Formula & Space group & Theory & Theoretical band gap E$_g$ [eV] \\
\hline
RhNb$_5$Te$_{12}$ & C2/m & r2SCAN+rVV10 & 0.00 \\
Ag$_{16}$Hg$_8$FeSn$_7$Se$_8$S$_{24}$ & Cm & DFT-HSE06 & 0.00 \\
BiAlTe & Pnma & DFT-HSE06 & 1.50 \\
Ta$_2$AsP & Cm & mBJ & 0.00 \\